Calculated properties

We ran DFT (r2SCAN) on Mg2Cd3TeS4 (space group P21, monoclinic) and found that its shear elastic modulus is 17 GPa and its E is 47 GPa.
When La2MgS4 (space group I-42d, tetragonal) is calculated with hybrid DFT (HSE06), the computed smallest direct gap is 3.00 eV and the computed band-gap energy (incl. SOC) is 2.93 eV.
We ran DFT (r2SCAN) on Mn2PdPt9 (space group P4/mmm, tetragonal) and found that its volume per atom is 15.0 Å^3/atom.
We ran diffusion Monte Carlo on cohesion (with LDA's fixed nodes) on SrB2C2 (space group I4/mcm, tetragonal) and found that its DMC cohesive energy is 6.17 eV per atom.
When Ba2ZnGe3 (space group Fmmm) is calculated with DFT (r2SCAN), the average Bader volume of Ba is 28.8 Å^3, the average Bader volume of Zn is 21.2 Å^3 and the average Bader volume of Ge is 28.5 Å^3.
We ran r²SCAN with HSE06 band edges on Va_{In} in orthorhombic silver indium disulfide (in the growth environment that most promotes this defect) and found that its ΔEf(q = -3) with the Fermi energy at the VBM is 6.10 eV.
When BaCuGa3 (space group I4mm, tetragonal) is calculated with DFT (r2SCAN), the formation energy from the elements is -0.39 eV per atom.
When Cu3SnO5 (space group Cm, monoclinic) is calculated with r²SCAN+rVV10, the largest site-resolved magnetic moment is 0.64 Bohr magnetons, the magnetisation μ0M is 0.00 T and the E(lowest non-FM order) − E(FM) is -9 meV per magnetic atom.